r2SCAN+U run on MgNiP2O7 (P-1, No. 2) finished: Vzz(Mg) = 1.76 ×10²¹ V/m², ηQ(Mg) = 0.94, magnitude of the Mg quadrupole coupling constant = 8.46 MHz, highest-frequency Mg NQR line = 2.26 MHz, Vzz(Ni) = 8.90 ×10²¹ V/m², ηQ(Ni) = 0.58
r²SCAN run on Li3Np2ZrS6 (C2/m, No. 12) finished: density of states at the Fermi energy including spin-orbit interaction = 0.28 per eV per atom
r2SCAN+rVV10 run on K3La2ScSe6 (C2/m) finished: electron band mass = 0.76 m0
r²SCAN run on Bi2MgO5 (P2_1/c, No. 14) finished: energy above the ground-state hull = 97 meV/atom, cohesive energy Ec = 4.04 eV/atom, mass density = 7.40 g/cm3, E_form (SOC) = -1.362 eV/atom
r²SCAN run on BeSiAsP (I212121), (011) surface, ending in half a plane of As over Be finished: surface relaxation Δz of the outer As atoms (relative to the slab center, outward positive) = -0.13 Å
r2SCAN+DMFT at 600 K with a fixed double counting run on Sc5Co4Pd6Al4Sb (I-4, No. 82), double counting: fixed, bands: r2scan, kelvin: 600 finished: minimum of the magnetic-ion character at the VBM and at the CBM (DMFT, 0 if gapless or if the gap is set by a wide band) = 0.00 %
r2SCAN+rVV10 with HSE06 band edges run on P2_1/c Sr2B2O5(001)/I-42d CuGaS2(110) heterostructure, coincidence cell 2 finished: valence band offset (Sr2B2O5 relative to CuGaS2) = -2.55 eV, conduction band offset (Sr2B2O5 relative to CuGaS2) = 1.43 eV
r²SCAN run on Y2Ir2In (C2/c, No. 15) finished: density of states at the Fermi energy including spin-orbit interaction = 0.74 per eV per atom
r²SCAN run on SrPdAuGa2 (I-4m2, No. 119) finished: DOS at EF = 0.40 per eV per atom
r2SCAN+rVV10 run on Ba2PtBi6 (P-3m1) finished: optical absorption per unit volume of a small spherical particle in water between 400 and 700 nm = 18 μm²/μm³, optical absorption per unit volume of a small spherical particle in water between 700 and 1350 nm = 4.1 μm²/μm³
r2SCAN+rVV10 shifted to the HSE06 gap run on LaTbNBr3 (C2/m, No. 12) finished: refractive index at 589 nm for light polarized at 18° to a = 2.11, n (E ∥ b, λ = 589 nm) = 2.13, refractive index (589 nm, 47° from c) = 2.18
r2SCAN with HSE06 band edges run on AgMgInF6 (P4_2nm, No. 102), V(F), 4c site (0.17, 0.17, 0.5) (remark: further charges may be stable) finished: ZPL position for hole capture by a center of charge -1 = 2.27 eV, structural relaxation energy after a defect of charge -1 captures a hole = 1.06 eV, classical hole capture barrier from the configuration coordinate diagram (initial charge -1) = 0.35 eV, photoluminescence peak energy for radiative recombination of a valence-band hole with the defect in charge state -1 = 1.21 eV